Computed values

Q: What does r2SCAN+rVV10 give for amorphous Ta18.6Bi14O67.4 (remark: a learned potential made the glass)?
A: The specific mass is 8.29 g/cm^3.

Task: estimate the r2SCAN+rVV10 result for SnGeSiS6 (space group No. 182).
Answer: volumetric mass density 3.38 g/cm^3, decomposition energy ΔEd (compound minus competing phases) 118 meV/atom and cohesive energy per atom 3.86 eV/atom

Task: estimate the r²SCAN result for Fe8Al3 (space group No. 166).
Answer: volumetric mass density 6.58 g/cm^3, decomposition energy ΔEd (compound minus competing phases) 25 meV/atom, cohesive energy per atom 4.55 eV/atom and electronic DOS g(EF) 0.72 per eV per atom

Q: What does r²SCAN give for amorphous Co83Nb6Ta6Zr5 (remark: a learned potential made the glass)?
A: The gravimetric density is 9.488 g/cm^3 and the formation energy per atom is 0.045 eV/atom.

Task: estimate the r²SCAN result for Li3PaS4 (space group No. 13).
Answer: volumetric mass density 4.06 g/cm^3, decomposition energy ΔEd (compound minus competing phases) -58 meV/atom and cohesive energy per atom 4.54 eV/atom

Q: What does r2SCAN+rVV10 give for LaDyO3 (space group No. 62)?
A: The volumetric mass density is 7.67 g/cm^3 and the decomposition energy ΔEd (compound minus competing phases) is 13 meV/atom.

Task: estimate the r²SCAN result for Sc2Y2GaP5 (space group No. 166).
Answer: volumetric mass density 4.066 g/cm^3, average nearest-neighbor distance 2.693 Å, a-axis lattice constant 3.845 Å, c lattice constant 47.12 Å and average of the 6 shortest interatomic distances from the P site 2.721 Å

Task: estimate the r2SCAN+rVV10 result for AsTeSe3 (space group No. 11).
Answer: volumetric mass density 5.63 g/cm^3, decomposition energy ΔEd (compound minus competing phases) 85 meV/atom, cohesive energy per atom 2.72 eV/atom and electronic DOS g(EF) 0.25 per eV per atom

Q: What does r2SCAN+rVV10 give for S (space group No. 70)?
A: The volumetric mass density is 1.64 g/cm^3.
In the lab, S (monoclinic, P21/c) shows a density of 1.98 g/cm³.

Task: estimate the r2SCAN+rVV10 result for In5BiSe (space group No. 143).
Answer: volumetric mass density 7.15 g/cm^3, decomposition energy ΔEd (compound minus competing phases) 57 meV/atom, cohesive energy per atom 2.78 eV/atom and electronic DOS g(EF) 0.34 per eV per atom

Q: What does r²SCAN give for ThNb2O7 (space group No. 12)?
A: The volumetric mass density is 7.04 g/cm^3, the decomposition energy ΔEd (compound minus competing phases) is -10 meV/atom and the cohesive energy per atom is 7.16 eV/atom.

Task: estimate the r²SCAN result for Li2TaSbO6 (space group No. 148).
Answer: volumetric mass density 6.55 g/cm^3 and cohesive energy per atom 5.45 eV/atom

Q: What does r2SCAN+rVV10 give for amorphous Sb16S84 (remark: a learned potential made the glass)?
A: The specific mass is 2.83 g/cm^3.

Q: What does r²SCAN give for Sr6TiIr2O12 (space group No. 12)?
A: The volumetric mass density is 6.62 g/cm^3.

Task: estimate the r²SCAN result for ErWC2 (space group No. 62).
Answer: volumetric mass density 12.26 g/cm^3, decomposition energy ΔEd (compound minus competing phases) -1 meV/atom and electronic DOS g(EF) 0.28 per eV per atom

Q: What does r²SCAN give for FeCo2NiN (space group No. 123)?
A: The volumetric mass density is 7.936 g/cm^3, the average nearest-neighbor distance is 2.006 Å, the a-axis lattice constant is 3.685 Å, the c lattice constant is 3.797 Å and the average of the 12 shortest interatomic distances from the Ni site is 2.632 Å.

Q: What does r²SCAN give for NbMn6Os3 (space group No. 155)?
A: The volumetric mass density is 10.69 g/cm^3, the cohesive energy per atom is 5.10 eV/atom and the electronic DOS g(EF) is 0.605 per eV per atom.

Task: estimate the r2SCAN+rVV10 result for amorphous In72Hf28 oxide (remark: a learned potential made the glass).
Answer: specific mass 7.71 g/cm^3

Task: estimate the r²SCAN result for Ca4Nb2O9 (space group No. 165).
Answer: volumetric mass density 4.04 g/cm^3, decomposition energy ΔEd (compound minus competing phases) 11 meV/atom and cohesive energy per atom 6.35 eV/atom

Q: What does r²SCAN give for RhPt2Al2 (space group No. 65) (remark: elastically unstable)?
A: The volumetric mass density is 12.6 g/cm^3.

Q: What does r2SCAN+U give for Rb3U3Ge2O13 (space group P-62c)?
A: The volumetric mass density is 6.19 g/cm^3 and the decomposition energy ΔEd (compound minus competing phases) is -16 meV/atom.

Task: estimate the r2SCAN+rVV10 result for Au4Bi2S (space group I4/mmm).
Answer: volumetric mass density 12.93 g/cm^3, decomposition energy ΔEd (compound minus competing phases) 252 meV/atom, cohesive energy per atom 3.20 eV/atom and electronic DOS g(EF) 0.30 per eV per atom

Q: What does r²SCAN give for AgCuP2O6 (space group No. 15) (remark: elastically unstable)?
A: The volumetric mass density is 4.22 g/cm^3.

Q: What does r²SCAN give for YNi4Si6 (space group No. 121)?
A: The volumetric mass density is 5.312 g/cm^3, the average nearest-neighbor distance is 2.299 Å, the a-axis lattice constant is 6.062 Å, the c lattice constant is 8.374 Å and the average of the 8 shortest interatomic distances from the Ni site is 2.404 Å.